Simulation summary

When Cu3V2Sb4 [P6_3/mmc] is calculated with r2SCAN meta-GGA, the 298 K rms displacement ⟨u_c²⟩^(1/2) of vanadium atoms is 0.071 angstrom, the V RMS displacement ⊥ c at 298 K is 0.067 angstrom, the 298 K rms displacement ⟨u_c²⟩^(1/2) of copper atoms is 0.107 angstrom, the Cu RMS displacement ⊥ c at 298 K is 0.127 angstrom, the 298 K rms displacement ⟨u_c²⟩^(1/2) of antimony atoms is 0.087 angstrom and the Sb RMS displacement ⊥ c at 298 K is 0.083 angstrom.
We ran r2SCAN meta-GGA on NpNiBaS3 [Cmcm] and found that its u_rms(Ba) along a at 298 K is 0.082 angstrom, its rms vibrational amplitude of Ba in the b direction at 298 K is 0.094 angstrom, its 298 K rms displacement ⟨u_c²⟩^(1/2) of barium atoms is 0.131 angstrom, its u_rms(Ni) along a at 298 K is 0.111 angstrom, its rms vibrational amplitude of Ni in the b direction at 298 K is 0.103 angstrom and its 298 K rms displacement ⟨u_c²⟩^(1/2) of nickel atoms is 0.092 angstrom.
We ran r²SCAN+U on Mn3YSr2O8 [P4/mmm] and found that its 298 K rms displacement ⟨u_c²⟩^(1/2) of strontium atoms is 0.083 angstrom, its Sr RMS displacement ⊥ c at 298 K is 0.082 angstrom, its 298 K rms displacement ⟨u_c²⟩^(1/2) of yttrium atoms is 0.075 angstrom, its Y RMS displacement ⊥ c at 298 K is 0.063 angstrom, its 298 K rms displacement ⟨u_c²⟩^(1/2) of manganese atoms is 0.064 angstrom and its Mn RMS displacement ⊥ c at 298 K is 0.058 angstrom.
When Gd2MoO12Se3 [P-1] is calculated with r2SCAN meta-GGA, the u_rms(Gd) along a at 298 K is 0.071 angstrom, the rms vibrational amplitude of Gd in the b direction at 298 K is 0.074 angstrom, the 298 K rms displacement ⟨u_c²⟩^(1/2) of gadolinium atoms is 0.073 angstrom, the u_rms(Mo) along a at 298 K is 0.068 angstrom, the rms vibrational amplitude of Mo in the b direction at 298 K is 0.072 angstrom and the 298 K rms displacement ⟨u_c²⟩^(1/2) of molybdenum atoms is 0.072 angstrom.
We ran r²SCAN+U on Mg4NiO5 [C2/m] and found that its u_rms(O) along a at 298 K is 0.063 angstrom, its rms vibrational amplitude of O in the b direction at 298 K is 0.063 angstrom and its 298 K rms displacement ⟨u_c²⟩^(1/2) of oxygen atoms is 0.063 angstrom.
When RbSc5Te8 [C2/m] is calculated with r²SCAN+rVV10, the u_rms(Rb) along a at 298 K is 0.334 angstrom, the rms vibrational amplitude of Rb in the b direction at 298 K is 0.175 angstrom, the 298 K rms displacement ⟨u_c²⟩^(1/2) of rubidium atoms is 0.258 angstrom, the u_rms(Sc) along a at 298 K is 0.108 angstrom, the rms vibrational amplitude of Sc in the b direction at 298 K is 0.102 angstrom and the 298 K rms displacement ⟨u_c²⟩^(1/2) of scandium atoms is 0.107 angstrom.
When CrCa2O4Cl [Pbcm] is calculated with r²SCAN+U, the u_rms(Cl) along a at 298 K is 0.126 angstrom, the rms vibrational amplitude of Cl in the b direction at 298 K is 0.136 angstrom, the 298 K rms displacement ⟨u_c²⟩^(1/2) of chlorine atoms is 0.104 angstrom, the u_rms(O) along a at 298 K is 0.094 angstrom, the rms vibrational amplitude of O in the b direction at 298 K is 0.093 angstrom and the 298 K rms displacement ⟨u_c²⟩^(1/2) of oxygen atoms is 0.098 angstrom.
When KRb2H3 [Immm] is calculated with r²SCAN+rVV10, the u_rms(H) along a at 298 K is 0.209 angstrom, the rms vibrational amplitude of H in the b direction at 298 K is 0.211 angstrom and the 298 K rms displacement ⟨u_c²⟩^(1/2) of hydrogen atoms is 0.208 angstrom.
When Co5V4Sb5 [I-4] is calculated with r2SCAN meta-GGA, the 298 K rms displacement ⟨u_c²⟩^(1/2) of vanadium atoms is 0.064 angstrom, the V RMS displacement ⊥ c at 298 K is 0.065 angstrom, the 298 K rms displacement ⟨u_c²⟩^(1/2) of cobalt atoms is 0.064 angstrom, the Co RMS displacement ⊥ c at 298 K is 0.065 angstrom, the 298 K rms displacement ⟨u_c²⟩^(1/2) of antimony atoms is 0.065 angstrom and the Sb RMS displacement ⊥ c at 298 K is 0.065 angstrom.
When MnSbSe4 [C2/m] is calculated with r²SCAN+rVV10, the u_rms(Mn) along a at 298 K is 0.110 angstrom, the rms vibrational amplitude of Mn in the b direction at 298 K is 0.088 angstrom, the 298 K rms displacement ⟨u_c²⟩^(1/2) of manganese atoms is 0.084 angstrom, the u_rms(Sb) along a at 298 K is 0.132 angstrom, the rms vibrational amplitude of Sb in the b direction at 298 K is 0.086 angstrom and the 298 K rms displacement ⟨u_c²⟩^(1/2) of antimony atoms is 0.090 angstrom.
We ran r2SCAN meta-GGA on AgNa3O2 [Ibam] and found that its u_rms(Na) along a at 298 K is 0.108 angstrom, its rms vibrational amplitude of Na in the b direction at 298 K is 0.109 angstrom, its 298 K rms displacement ⟨u_c²⟩^(1/2) of sodium atoms is 0.108 angstrom, its u_rms(Ag) along a at 298 K is 0.094 angstrom, its rms vibrational amplitude of Ag in the b direction at 298 K is 0.091 angstrom and its 298 K rms displacement ⟨u_c²⟩^(1/2) of silver atoms is 0.094 angstrom.
When Fe4NiCuO8 [C2/m] is calculated with r²SCAN+U, the u_rms(Fe) along a at 298 K is 0.068 angstrom, the rms vibrational amplitude of Fe in the b direction at 298 K is 0.063 angstrom, the 298 K rms displacement ⟨u_c²⟩^(1/2) of iron atoms is 0.067 angstrom, the u_rms(O) along a at 298 K is 0.075 angstrom, the rms vibrational amplitude of O in the b direction at 298 K is 0.072 angstrom and the 298 K rms displacement ⟨u_c²⟩^(1/2) of oxygen atoms is 0.072 angstrom.
When Na2Ni(SeO4)2·2H2O [P-1] is calculated with r²SCAN+U, the u_rms(Na) along a at 298 K is 0.125 angstrom, the rms vibrational amplitude of Na in the b direction at 298 K is 0.130 angstrom, the 298 K rms displacement ⟨u_c²⟩^(1/2) of sodium atoms is 0.163 angstrom, the u_rms(Ni) along a at 298 K is 0.087 angstrom, the rms vibrational amplitude of Ni in the b direction at 298 K is 0.093 angstrom and the 298 K rms displacement ⟨u_c²⟩^(1/2) of nickel atoms is 0.090 angstrom.
We ran r2SCAN meta-GGA on tetragonal lithium indium oxide and found that its 298 K rms displacement ⟨u_c²⟩^(1/2) of lithium atoms is 0.248 angstrom, its Li RMS displacement ⊥ c at 298 K is 0.119 angstrom, its 298 K rms displacement ⟨u_c²⟩^(1/2) of indium atoms is 0.074 angstrom, its In RMS displacement ⊥ c at 298 K is 0.065 angstrom, its 298 K rms displacement ⟨u_c²⟩^(1/2) of oxygen atoms is 0.096 angstrom and its O RMS displacement ⊥ c at 298 K is 0.085 angstrom.
When MoYN3 [Pmc2_1] is calculated with r2SCAN meta-GGA, the u_rms(N) along a at 298 K is 0.082 angstrom, the rms vibrational amplitude of N in the b direction at 298 K is 0.081 angstrom and the 298 K rms displacement ⟨u_c²⟩^(1/2) of nitrogen atoms is 0.090 angstrom.
We ran r²SCAN+U on Ce2SiO4Te [Pbcm] and found that its u_rms(O) along a at 298 K is 0.082 angstrom, its rms vibrational amplitude of O in the b direction at 298 K is 0.087 angstrom, its 298 K rms displacement ⟨u_c²⟩^(1/2) of oxygen atoms is 0.083 angstrom, its u_rms(Te) along a at 298 K is 0.077 angstrom, its rms vibrational amplitude of Te in the b direction at 298 K is 0.099 angstrom and its 298 K rms displacement ⟨u_c²⟩^(1/2) of tellurium atoms is 0.089 angstrom.
When CoZnLa2O6 [R-3] is calculated with r²SCAN+U, the 298 K rms displacement ⟨u_c²⟩^(1/2) of oxygen atoms is 0.099 angstrom and the O RMS displacement ⊥ c at 298 K is 0.089 angstrom.
We ran r2SCAN meta-GGA on monoclinic neodymium niobate and found that its u_rms(O) along a at 298 K is 0.096 angstrom, its rms vibrational amplitude of O in the b direction at 298 K is 0.086 angstrom and its 298 K rms displacement ⟨u_c²⟩^(1/2) of oxygen atoms is 0.094 angstrom.
We ran r2SCAN meta-GGA on Al4RaS7 [Pmn2_1] and found that its u_rms(S) along a at 298 K is 0.103 angstrom, its rms vibrational amplitude of S in the b direction at 298 K is 0.109 angstrom and its 298 K rms displacement ⟨u_c²⟩^(1/2) of sulfur atoms is 0.108 angstrom.
We ran r2SCAN meta-GGA on MgGeO3 [Pbca] and found that its u_rms(Mg) along a at 298 K is 0.071 angstrom, its rms vibrational amplitude of Mg in the b direction at 298 K is 0.079 angstrom, its 298 K rms displacement ⟨u_c²⟩^(1/2) of magnesium atoms is 0.076 angstrom, its u_rms(Ge) along a at 298 K is 0.063 angstrom, its rms vibrational amplitude of Ge in the b direction at 298 K is 0.060 angstrom and its 298 K rms displacement ⟨u_c²⟩^(1/2) of germanium atoms is 0.066 angstrom.
When FeCaTeO6 [P312] is calculated with r²SCAN+U (remark: Force constants that were fitted to randomly displaced supercells do give a clearly imaginary mode, which these waves may have missed), the 298 K rms displacement ⟨u_c²⟩^(1/2) of calcium atoms is 0.079 angstrom, the Ca RMS displacement ⊥ c at 298 K is 0.092 angstrom, the 298 K rms displacement ⟨u_c²⟩^(1/2) of iron atoms is 0.085 angstrom, the Fe RMS displacement ⊥ c at 298 K is 0.066 angstrom, the 298 K rms displacement ⟨u_c²⟩^(1/2) of tellurium atoms is 0.078 angstrom and the Te RMS displacement ⊥ c at 298 K is 0.062 angstrom.
When CH3KN2O [Pbca] is calculated with r²SCAN+rVV10, the u_rms(K) along a at 298 K is 0.143 angstrom, the rms vibrational amplitude of K in the b direction at 298 K is 0.162 angstrom, the 298 K rms displacement ⟨u_c²⟩^(1/2) of potassium atoms is 0.137 angstrom, the u_rms(C) along a at 298 K is 0.115 angstrom, the rms vibrational amplitude of C in the b direction at 298 K is 0.126 angstrom and the 298 K rms displacement ⟨u_c²⟩^(1/2) of carbon atoms is 0.127 angstrom.
We ran r2SCAN meta-GGA on Ba3Te2O9 [R-3c] and found that its 298 K rms displacement ⟨u_c²⟩^(1/2) of barium atoms is 0.141 angstrom, its Ba RMS displacement ⊥ c at 298 K is 0.097 angstrom, its 298 K rms displacement ⟨u_c²⟩^(1/2) of tellurium atoms is 0.128 angstrom, its Te RMS displacement ⊥ c at 298 K is 0.074 angstrom, its 298 K rms displacement ⟨u_c²⟩^(1/2) of oxygen atoms is 0.139 angstrom and its O RMS displacement ⊥ c at 298 K is 0.101 angstrom.
When IrY2O6 [P2_1/c] is calculated with r2SCAN meta-GGA, the u_rms(Y) along a at 298 K is 0.079 angstrom, the rms vibrational amplitude of Y in the b direction at 298 K is 0.072 angstrom, the 298 K rms displacement ⟨u_c²⟩^(1/2) of yttrium atoms is 0.088 angstrom, the u_rms(Ir) along a at 298 K is 0.067 angstrom, the rms vibrational amplitude of Ir in the b direction at 298 K is 0.068 angstrom and the 298 K rms displacement ⟨u_c²⟩^(1/2) of iridium atoms is 0.070 angstrom.